crystal; space group; functional; result
Hg2Zn6SeSTe6; Cm; r²SCAN; "volume of the unit cell 906.0 Å³; number of formula units Z 2; volume per atom 28.31 Å³"
cubic Pb2ScNbO6; Fm-3m; MACE-MPA-0 (machine-learned potential); "volume of the conventional unit cell 556.6 Å³; number of formula units Z 4"
LiSc₃Ru₂; P3̄m1; r²SCAN; "unit cell volume (6 atoms) 101.7 Å³; volume per atom 16.95 Å³"
Ba2TiSnO6; P4/mmm; SevenNet-0 (machine-learned potential); "unit-cell volume (10 atoms) 138.9 Å³; volume per atom 13.89 Å³"
Ca2MgSi3; R-3m; r²SCAN; volume of the conventional unit cell (hexagonal axes, Z = 3) 358.0 Å³
Na₅TaWSe₈; P4̄; r²SCAN+rVV10; "cell volume V 407.1 Å³; number of atoms in the cell 15; volume per atom 27.14 Å³"
Ti₃Ir₂PdGaAl₂; Amm2; LDA; cell volume V (Z = 2) 264.2 Å³
Mg₄TeO₇; F4̄3m; PET-OMat-S (machine-learned potential); "cell volume 653.0 Å³; number of formula units Z 4; volume per atom 13.60 Å³"
Ba₂SSe; P4/mmm; SCAN; "unit-cell volume 140.3 Å³; number of formula units Z 1; volume per atom 35.08 Å³"
VMoB; Cmcm; PBEsol; conventional cell volume (12 atoms) 133.6 Å³
Nb₃Te₂; I4/mmm; r²SCAN+rVV10; "cell volume (10 atoms) 226.3 Å³; volume per atom 22.63 Å³"
TcIr₃PtBe₃; I4/mmm; r²SCAN; "volume of the unit cell 375.4 Å³; number of formula units Z 4"
Tl₃(CO₃)Cl; Cm; PBEsol; "volume of the conventional unit cell 669.8 Å³; number of formula units Z 4; volume per atom 20.93 Å³"
AgCuSe; C2/m; r²SCAN+rVV10; "unit-cell volume 229.2 Å³; number of atoms in the cell 12; volume per atom 19.10 Å³"
SnPbSe2; P4/mmm; PET-OMAD-S (machine-learned potential); unit cell volume (Z = 1) 109.7 Å³
cubic quadruple perovskite NdMn₇O₁₂; -; r²SCAN; "unit cell volume 411.2 Å³; number of atoms in the cell 40"